First-principles data

| formula | symmetry | case | functional | remark | result |
|---|---|---|---|---|---|
| 4H-zinc(II) sulfide | No. 186 | Cl_S, site 2b at 1/3 2/3 0.44, in the growth that favours it most | r2SCAN with HSE06 band edges | further charges may be stable | energy of defect formation with the Fermi level at the gap centre 0.29 eV |
| K4Ga3AlO8 | Pca21 | - | DFT-HSE06 | - | computed band gap 5.19 eV |
| Ti2V4Ga3C3 | C2/c | - | DFT-r2SCAN | - | electric field gradient (EFG) V_zz at titanium nuclei 1.12 ×10²¹ V/m²; η of the EFG at Ti 0.58; Ti NQCC (absolute value) 6.70 MHz; position of the highest-frequency peak in the titanium NQR spectrum 1.39 MHz |
| Sr3WO6 | R-3 | at 600 K | DFT-r2SCAN | - | lattice thermal conductivity 2.8 W/m-K; lattice thermal conductivity κ_l in the absence of isotopic disorder 2.8 W/m-K; polycrystalline lattice thermal conductivity (100 nm grain size) 2.1 W/m-K; lattice heat diffusivity 1.1 mm²/s; ρc_v 2.44 MJ/(m³ K); heat-capacity-weighted anharmonic phonon linewidth as a percentage of frequency 5.2 |
| monoclinic Rh3GaO6 | No. 10 | - | DFT-r2SCAN | - | electric field gradient (EFG) V_zz at gallium nuclei 9.62 ×10²¹ V/m²; η of the EFG at Ga 0.07; Ga NQCC (absolute value) 39.8 MHz; position of the highest-frequency peak in the gallium NQR spectrum 19.9 MHz |
| orthorhombic ScAsS3 | No. 62 | Se_As, in the growth that favours it most | r2SCAN+rVV10 with HSE06 band edges | - | energy of defect formation with the Fermi level at the gap centre 0.95 eV |
| tetragonal Pd9ZrMg2 | No. 123 | - | DFT-r2SCAN | - | electric field gradient (EFG) V_zz at magnesium nuclei 0.10 ×10²¹ V/m²; η of the EFG at Mg 0.00; Mg NQCC (absolute value) 0.475 MHz; position of the highest-frequency peak in the magnesium NQR spectrum 0.143 MHz; electric field gradient (EFG) V_zz at zirconium nuclei -0.73 ×10²¹ V/m²; η of the EFG at Zr 0.00 |
| Ca3Mg2Cu2As4 | P-3m1 | - | DFT-r2SCAN | - | electron effective mass 0.43 mₑ |